Simulation summary

Al3Ba3In2 in P6_3/mmc by r²SCAN -> EFG tensor eigenvalue V_zz for In -2.32 ×10²¹ V/m², asymmetry parameter of the electric field gradient at In 0.00, In quadrupolar coupling magnitude 43.3 MHz, highest In NQR frequency 7.21 MHz, EFG tensor eigenvalue V_zz for Al 0.78 ×10²¹ V/m², asymmetry parameter of the electric field gradient at Al 0.72
LiCa3SbO6 in R-3c by r²SCAN -> EFG tensor eigenvalue V_zz for Li 0.036 ×10²¹ V/m², asymmetry parameter of the electric field gradient at Li 0.00, Li quadrupolar coupling magnitude 0.035 MHz, highest Li NQR frequency 0.017 MHz, EFG tensor eigenvalue V_zz for Ca -1.35 ×10²¹ V/m², asymmetry parameter of the electric field gradient at Ca 0.74